Calculated properties

According to GGA-PBEsol, Au2NiIn (I4/mmm) has a lowest q = 0 optical phonon frequency ν_opt (minus sign if imaginary) of 69.99 cm^-1.